DFT results

When holes in the valence band of YTa$_3$O$_9$ [#11] is calculated with r2SCAN + SOC, the thermopower at room temperature for a doping level of 1e+18 cm⁻³ is 744 μV K⁻¹, the thermopower at room temperature for a doping level of 1e+19 cm⁻³ is 545 μV K⁻¹, the thermopower at room temperature for a doping level of 1e+20 cm⁻³ is 348 μV K⁻¹ and the thermopower at room temperature for a doping level of 1e+21 cm⁻³ is 159 μV K⁻¹.